First-principles data

With r2SCAN, we obtain for tetragonal BIn2Pd6 (P4/mmm) an elastic constant (C11) of 246 GPa, an elastic constant (C12) of 97.3 GPa, an elastic constant (C13) of 134 GPa, an elastic constant (C33) of 196 GPa, an elastic constant (C44) of 50.1 GPa and an elastic constant (C66) of 16.0 GPa.
Calculations on trigonal AgF6GaNi (P-31c) with r2SCAN+U yield an elastic constant (C11) of 120 GPa, an elastic constant (C12) of 69.0 GPa, an elastic constant (C13) of 43.4 GPa, an elastic constant (C33) of 53.3 GPa, an elastic constant (C44) of 15.5 GPa and an elastic constant (C15) of 5.9 GPa.
With r2SCAN, we obtain for tetragonal HoPS4 (I4_1/acd) an elastic constant (C11) of 68.3 GPa, an elastic constant (C12) of 33.7 GPa, an elastic constant (C13) of 28.5 GPa, an elastic constant (C33) of 103 GPa, an elastic constant (C44) of 28.2 GPa and an elastic constant (C66) of 27.1 GPa.
Calculations on Ta7Nb2Pd (P-1) with r2SCAN yield an elastic constant (C44) of 60.8 GPa, an elastic constant (C55) of 60.4 GPa, an elastic constant (C66) of 61.0 GPa, an elastic constant (C14) of -1.5 GPa, an elastic constant (C15) of 0.8 GPa and an elastic constant (C16) of -4.4 GPa.
With r2SCAN, we obtain for orthorhombic BiO7Y3 (Cmcm) an elastic constant (C44) of 82.4 GPa, an elastic constant (C55) of 91.7 GPa and an elastic constant (C66) of 77.0 GPa.
With r2SCAN, we obtain for monoclinic O20SnTi9 (C2/m) an elastic constant (C46) of 32.9 GPa.
With r2SCAN, we obtain for orthorhombic O9P3Y (C222_1) an elastic constant (C11) of 169 GPa, an elastic constant (C12) of 79.9 GPa, an elastic constant (C13) of 34.5 GPa, an elastic constant (C22) of 175 GPa, an elastic constant (C23) of 16.8 GPa and an elastic constant (C33) of 150 GPa.
Calculations on hexagonal La2Rh3Ru (P6_3/mmc) with r2SCAN yield an elastic constant (C11) of 218 GPa, an elastic constant (C12) of 108 GPa, an elastic constant (C13) of 106 GPa, an elastic constant (C33) of 228 GPa and an elastic constant (C44) of 27.2 GPa.
With r2SCAN+U, we obtain for triclinic F6O2V3 (P-1) an elastic constant (C11) of 136 GPa, an elastic constant (C12) of 69.7 GPa, an elastic constant (C13) of 62.8 GPa, an elastic constant (C22) of 144 GPa, an elastic constant (C23) of 45.9 GPa and an elastic constant (C33) of 159 GPa.
Calculations on orthorhombic I2Li5N (Immm) with r2SCAN yield an elastic constant (C11) of 64.4 GPa, an elastic constant (C12) of 17.0 GPa, an elastic constant (C13) of 7.5 GPa, an elastic constant (C22) of 40.6 GPa, an elastic constant (C23) of 13.8 GPa and an elastic constant (C33) of 41.9 GPa.
With r2SCAN+rVV10, we obtain for rhombohedral CrGeTe3 (R-3) an elastic constant (C15) of 4.7 GPa.
Calculations on LaZn2GaAl (Imm2) with r2SCAN yield an elastic constant (C44) of 68.4 GPa, an elastic constant (C55) of 69.2 GPa and an elastic constant (C66) of 54.0 GPa.